Simulation summary

## monoclinic Gd$_5$O$_{12}$V$_2$ (C2)
r2SCAN+U results
Curie Weiss temperature: -16 K